When Ca2MgZnN (space group P4/mmm) is calculated with LDA, the cell volume V (5 atoms) is 95.98 Å³ and the volume per atom is 19.20 Å³.